DFT results

Compound  Space group  System  Method  Remark  m$_{e}$* [m_e]  observed
TiGeO$_{4}$  P2$_{1}$/c, No. 14  -  r²SCAN  -  1.50  -
BaHOAt  C2/m  -  r2SCAN+D3(BJ)  -  0.29  -
Cu$_{5}$PO$_{4}$Te  P4/nmm, No. 129  -  r²SCAN  -  0.27  -
Mg$_{2}$Y$_{2}$O$_{5}$  P6$_{3}$/mmc, No. 194  lattice fixed to that of Mg$_{2}$Sc$_{2}$O$_{5}$  mTASK  -  0.55  -
Cu$_{2}$ZnSiS$_{2}$Se$_{2}$  Fmm2, No. 42  at 8 GPa  HSE06  -  0.22  -
UO$_{2}$(SeO$_{4}$)  P2$_{1}$/c, No. 14  -  r²SCAN  -  43.00  -
BiNpBr$_{6}$  C2/m, No. 12  -  r2SCAN+rVV10  -  0.83  -
SnO$_{2}$  I4/m, No. 87  -  r²SCAN  -  0.32  SnO2 (P42/mnm): electron mass 0.3 m_e (density-of-states)
Cs$_{2}$ScGaS$_{4}$  Fddd, No. 70  -  r2SCAN+rVV10  -  0.61  -
Ag$_{2}$CdSnTe$_{4}$  I$\bar{4}$2m, No. 121  -  r2SCAN+rVV10  -  0.05  -
RbBe$_{2}$PuCl$_{8}$  R$\bar{3}$, No. 148  -  r2SCAN+rVV10  -  35.00  -
CaPdScO$_{4}$  C2/c, No. 15  -  r²SCAN  -  1.40  -
Cs$_{8}$I$_{3}$Br$_{5}$  R$\bar{3}$m, No. 166  -  r2SCAN+rVV10  -  0.38  -
LiHg$_{2}$TlSe$_{2}$S$_{2}$  C2, No. 5  -  HISS  -  0.14  -
Mg$_{2}$VO$_{4}$  C2/m, No. 12  -  r²SCAN  doubtful  4.22  -
C7H8ClNO2  P21/c  -  r2SCAN+rVV10  -  2.90  -
CsNaMg2Sb2  P-3m1  -  vdW-DF3-opt2  -  0.30  -
RbTiI$_{3}$  C2/m, No. 12  -  r2SCAN+U+rVV10  -  33.00  -
RbCs$_{2}$Cu$_{3}$P$_{2}$  R$\bar{3}$m, No. 166  -  r²SCAN  -  0.52  -
HBr phase III  Cmc21  -  r2SCAN+rVV10  -  0.41  -
VO$_{2}$F  Pbcm, No. 57  -  r2SCAN+rVV10  -  7.00  -
Ga2AlP3  Cm  -  PBEsol+D3(BJ)  doubtful  0.28  -
Cs$_{2}$BaF$_{4}$  I4/mmm, No. 139  -  r²SCAN  -  0.50  -
AlS  P63/mmc  -  r2SCAN+rVV10  -  0.55  -